First-principles data

DFT-r2SCAN predicts that ZrTi3N (#221) has a density of electronic states at εF of 0.85 per eV per atom. DFT-r2SCAN gives La3FeSn (#221) a density of electronic states at εF of 0.45 per eV per atom.